When Tl2ZnF4 [I4/mmm] is calculated with HSE06 hybrid DFT, the conventional cell volume (Z = 2) is 244.5 Å³.
We ran DFT (PBE) on Rh3Sn [P6_3/mmc, #194] and found that its volume of the conventional unit cell (8 atoms) is 124.1 Å³.
We ran HSE06 hybrid DFT on ZnSeO4 [I-4, #82] and found that its unit-cell volume (Z = 2) is 212.0 Å³.
When PdPt2TeS5 [Cm, #8] is calculated with rVV10, the volume of the conventional unit cell is 372.0 Å³, the number of formula units Z is 2 and the volume per atom is 20.67 Å³.